| compound | space group | system | theory | remark | result |
|---|---|---|---|---|---|
| ScWC2 | R-3m | temperature: 300 | PET-MAD, anharmonic (SCPH), on a structure that the potential relaxed and DFT didn't | - | static ω_min in the supercell (SCPH, ML potential, T = 300 K) 64 cm^-1; SCPH static frequency of the lowest cell-doubling phonon at room temperature with an MLIP 67 cm^-1; degree of anharmonicity at room temperature with zero-point vibrations included (SCPH, ML potential) 0.23; vibrational free energy at room temperature from SCPH with a machine-learned potential 39.4 meV atom⁻¹; onset temperature of phonon stability (SCPH, ML potential) 0.0 K; σ^A (300 K, SCPH, MLIP, no zero-point motion) 0.23 |
| Zr3S2Se4 | P-3m1, trigonal | -2% biaxial strain in the (0001) plane | rVV10+SOC | without LO-TO splitting | highest phonon wavenumber at q = 0 (without LO–TO splitting) 321 cm^-1 |
| cattiite (Mg3(PO4)2·22H2O) | - | - | r²SCAN+rVV10 | - | H 1s orbital occupancy per atom 0.4; centre of gravity of the occupied H 1s states with respect to the top of the valence band -6.58 eV; P 3p orbital occupancy per atom 1.1; centre of gravity of the occupied P 3p states with respect to the top of the valence band -4.21 eV; O 2p orbital occupancy per atom 5.1; centre of gravity of the occupied O 2p states with respect to the top of the valence band -3.17 eV |
| Fe3Co4Ge2 | P-3m1, trigonal | - | DFT-r2SCAN | - | maximum ρλ over the transport axes 14.8 ×10⁻¹⁶ Ω m²; charge-current spin polarization P_j 89 % |
| C11H18N4S3 | P2_1, monoclinic | - | DFT-HSE06 | - | calculated energy band gap 3.35 eV |
| Hf4TiZn5 | P4/mmm, tetragonal | - | DFT-r2SCAN | - | magnetic moment per atom 0.00 μ_B/atom |
| Rb6HgSe4 | P6_3mc, hexagonal | - | r²SCAN and r²SCAN+rVV10 | signs depend on the cell's orientation | clamped-ion electro-optic coefficient r33 -1.36 pm/V; clamped-ion electro-optic coefficient r13 0.25 pm/V; clamped-ion electro-optic coefficient r51 0.24 pm/V |
| MgTiCo2 | P4/mmm | - | DFT-r2SCAN | - | Ti 3d orbital occupancy per atom 3.0; centre of gravity of the occupied Ti 3d states with respect to the Fermi energy -2.15 eV; Co 3d orbital occupancy per atom 8.0; centre of gravity of the occupied Co 3d states with respect to the Fermi energy -1.92 eV |
| MgMn2C | P6_3/mmc, hexagonal | - | DFT-r2SCAN | - | bandwidth of hyperbolic dispersion 0.00 eV; average interband ε₂ between 800 and 2500 nm 35 |
| Sc3Ni6Ge2 | Im-3m, cubic | - | DFT-r2SCAN | - | Sc 3d orbital occupancy per atom 1.9; centre of gravity of the occupied Sc 3d states with respect to the Fermi energy -2.15 eV; Ni 3d orbital occupancy per atom 8.9; centre of gravity of the occupied Ni 3d states with respect to the Fermi energy -2.19 eV; Ge 4s orbital occupancy per atom 1.4; centre of gravity of the occupied Ge 4s states with respect to the Fermi energy -9.79 eV |
| melt-quenched amorphous Ta0.48W0.26Ge0.17Ti0.09O2.5 | - | - | r²SCAN+rVV10 | a learned potential made the glass; the cells have voids; this method failed its lab check; its conductivities tend to be low | Allen–Feldman κ at 600 K 0.640 W/(m K) |
| melt-quenched amorphous silicon-carbon-nitrogen (46 at.% Si, 20 at.% C and 34 at.% N, ρ = 2.993 g/cm³) | - | - | r²SCAN+rVV10 | a learned potential made the glass | harmonic phonon specific heat at 100 K 0.148 J/(g K); harmonic phonon specific heat at 150 K 0.308 J/(g K); harmonic phonon specific heat at 200 K 0.461 J/(g K); harmonic phonon specific heat at 250 K 0.596 J/(g K); harmonic phonon specific heat at room temperature 0.708 J/(g K); harmonic phonon specific heat at 400 K 0.872 J/(g K) |